| crystal | symmetry | system | theory | remark | result |
|---|---|---|---|---|---|
| Ag3NbSe2S2 | Cmm2 | selenium antisite on the sulfur site, defect formation energy minimized over growth conditions | r2SCAN+rVV10 with HSE06 band edges | Its formation energy is below zero at every Fermi level, so either the crystal takes up this defect in bulk, or a competing phase that would limit it isn't listed | formation energy in the 0 charge state with the Fermi level at the valence band maximum -0.12 eV |
| M-fergusonite PrNbO4 | - | - | HSE06 hybrid DFT | 4f levels left out | calculated Eg (direct) 5.38 eV |